Computed values

compound  experiment  theory  electronic specific heat coefficient C$_{el}$/T [mJ/(mol K²)]
CrB-type niobium monoboride (NbB)  Sommerfeld coefficient 1.55 mJ/(mol K²)  PBEsol+DMFT  1.264